{"compound": "Re3As7", "space_group": "Im-3m", "system": "dilute-limit Al incorporation", "method": "r2SCAN", "remark": "it replaces As; with a chemical potential of 0.0 eV for the replaced atom", "heat of solution from its element [eV]": -1.86}
{"compound": "Ca2W2N5", "space_group": "C2/m", "system": "dilute-limit Ag incorporation", "method": "r2SCAN", "remark": "it replaces Ca; with a chemical potential of -2.83 eV for the replaced atom", "heat of solution from its element [eV]": 0.68}
{"compound": "LaMnSi2", "space_group": "Cmcm", "system": "dilute-limit Ga incorporation", "method": "r2SCAN", "remark": "it replaces Si; with a chemical potential of -0.33 eV for the replaced atom", "heat of solution from its element [eV]": -0.51}
{"compound": "Nb2B3", "space_group": "Cmcm", "system": "dilute-limit Al incorporation", "method": "r2SCAN", "remark": "it replaces Nb; with a chemical potential of -1.39 eV for the replaced atom", "heat of solution from its element [eV]": 0.59}
{"compound": "Hf2Si", "space_group": "I4/mcm", "system": "dilute Ga solute", "method": "r2SCAN", "remark": "it replaces Si; with a chemical potential of -2.37 eV for the replaced atom", "heat of solution from its element [eV]": -1.44}
{"compound": "ZrPtGe", "space_group": "Pnma", "system": "dilute B(Ge) center", "method": "r2SCAN", "remark": "with a chemical potential of -0.78 eV for the replaced atom", "heat of solution from its element [eV]": 0.21}
{"compound": "La5Ru3Al2", "space_group": "I213", "system": "dilute-limit Si incorporation", "method": "r2SCAN", "remark": "it replaces Al; with a chemical potential of -1.09 eV for the replaced atom", "heat of solution from its element [eV]": -1.63}
{"compound": "Ni2In-type Zr2Al", "system": "dilute-limit Mg incorporation", "method": "r2SCAN", "remark": "it replaces Zr; with a chemical potential of -0.03 eV for the replaced atom", "heat of solution from its element [eV]": 0.24}